SevenNet-0 (machine-learned potential) run on AlB2-type TaB2 (space group P6/mmm) finished: volume of the unit cell (3 atoms) = 27.77 Å³, volume per atom = 9.258 Å³
DFT-r2SCAN run on CoRuP (space group No. 216) finished: cell volume = 151.9 Å³, number of atoms in the cell = 12